Simulation summary

Al₂Te₅ in C2/m, no. 12, n-type carriers | r2SCAN+SOC (remark: The undoped crystal's own electrons and holes change the coefficient by 10 μV/K or more up to 10¹⁸ per cm³ at 900 K, and the second set's often at heavier doping and lower temperature too. Those values hang on the gap, and on giving electrons and holes the same relaxation time. r2SCAN usually makes a gap too narrow. HSE06 gives these bands a gap of 1.38 eV) | peak relaxation-time-normalized power factor at 300 K with S at least 100 μV K⁻¹ in absolute value: 4.7 ×10¹⁰ W/(m K² s) | peak relaxation-time-normalized power factor at 600 K with S at least 100 μV K⁻¹ in absolute value: 18 ×10¹⁰ W/(m K² s)
Hf₂N₂S(0001) in P3̄m1, no. 164, terminated by half a plane of S, with Hf beneath | r²SCAN | direction-averaged surface stress (tensile positive): -0.5 N/m
Ga₈SbAs₇ in F4̄3m, no. 216, Cr substituting for Ga, atomic position 16e: 0.13, 0.13, 0.13 | r2SCAN with HSE06 band edges | (−1/0) level relative to the valence band maximum: 0.80 eV | (−1/0) level's depth below the conduction band minimum: 0.12 eV
Np₂Ba₂O₇ in Imma, no. 74 | r²SCAN | E_f: -3.36 eV per atom
LaB₁₂ in Fm3̄m, no. 225, spin-orbit: if heavy | r²SCAN | logarithmically averaged phonon energy ħω_log: 53.7 meV | electron–phonon coupling constant times mean square phonon energy (r2SCAN, including any spin–orbit correction): 1627 meV²
hexagonal Ta₂AlC(0001)/cubic Li₃Sb(111) interface | r2SCAN+rVV10 | minimum distance across the interface d_min: 2.71 Å | interface dipole (ID): 2.99 eV
InSiTe3 in P-31m | r2SCAN+rVV10 | cell volume per atom: 31.3 Å3/atom
K2CdSiSe4 in I-42m | BEEF-vdW | frequency of the lowest Γ-point optical mode (negative values denote imaginary frequencies): 58.69 cm^-1